Calculated properties

| Compound | Space group | measured | Method | Co spin moment [Bohr magnetons] |
|---|---|---|---|---|
| B2 CoAl | Pm-3m, cubic | - | HSE06 hybrid DFT | 1.36 |
| spinel Co3O4 | - | ordered moment 3.4 μB (spinel, for Co, neutron diffraction) | r2SCAN0 | 2.51 |